* a-Al0.35Ta0.35La0.2Si0.1O1.9: a learned potential ρ_mass 5.542 g/cm^3, atomic density 72.37 atoms/nm³, average cation coordination number 5.431
* Nb3TeI7 (space group #156): rev-vdW-DF2 volume 31.7 Å^3/atom
* Y2PdNiAl4 (space group Amm2): PET-OMat-S (machine-learned potential) polycrystalline shear modulus in the Voigt-Reuss-Hill approximation 46.54 GPa, VRH Young's modulus 118.9 GPa, Poisson's ratio from the Hill-averaged bulk and shear moduli 0.277, polycrystalline longitudinal sound velocity 5.469 km/s, polycrystalline shear wave velocity 3.038 km/s, Debye temperature Θ_D from the average sound velocity 380.5 K
* InSb3F18 (space group #165): r²SCAN and r²SCAN+rVV10 static relative permittivity 5.1
* strontium rhodium titanium oxide (Sr8Rh3TiO16) (space group #121): r2SCAN meta-GGA electronic DOS at the Fermi energy 0.32 per eV per atom
* copper zinc aluminum telluride (CuZn2AlTe4) (space group #121), Te-site N (N_Te): HSE06 hybrid DFT E(1-/0) - E_VBM 0.05 eV, E_CBM - E(1-/0) 2.20 eV
* BaMg2OsH8 (space group P42/mmc): r2SCAN meta-GGA m*_DOS (electrons) 0.77 m_0, N_C (300 K) 1.7e+19 cm^-3, energy of the next conduction band above the lowest one 0.25 eV, valence-band hole effective mass 3.3 m_0, density of states effective mass of holes 5.3 m_0, effective density of states for holes at T = 300 K 3.1e+20 cm^-3
* Zn3BeSe4 (space group I-42m), at 300 K: r2SCAN meta-GGA κ_L ∥ a (within one 100 nm grain) 6.6 W m-1 K-1, κ_L along b in a single 100 nm grain 6.6 W m-1 K-1, lattice contribution to the thermal conductivity along c within one grain of size 100 nm 5.7 W m-1 K-1